Within HSE06, tetragonal ZnCd₄Se₄S in #82 is found to have a volume of the conventional unit cell of 540.4 Å³ and a number of atoms in the cell of 20. Within SevenNet-0 (machine-learned potential), TiGe in Pnma is found to have a volume of the conventional unit cell (8 atoms) of 128.7 Å³ and a volume per atom of 16.08 Å³. Within PBE, tetragonal RuFeAl₂ in #123 is found to have a volume of the conventional unit cell of 51.42 Å³, a number of formula units Z of 1 and a volume per atom of 12.86 Å³. Within PBE+D3, defect chalcopyrite HgGa₂Se₄ is found to have a volume of the conventional unit cell of 357.4 Å³, a number of formula units Z of 2 and a volume per atom of 25.53 Å³. tetragonal LuSbO₄ in #141 was studied in PBEsol, where its volume of the conventional unit cell equals 338.9 Å³ and its number of formula units Z equals 4. Within MACE-MPA-0 (machine-learned potential), hexagonal YGa₅ in #191 is found to have a volume of the conventional unit cell (Z = 1) of 120.9 Å³ and a volume per atom of 20.15 Å³. alpha-Zr in P63/mmc was studied in PBEsol, where its volume of the conventional unit cell equals 44.93 Å³ and its number of atoms in the cell equals 2. Within r2SCAN+rVV10, monoclinic HfTiTe₄ in #10 is found to have a volume of the conventional unit cell of 173.9 Å³ and a number of formula units Z of 1.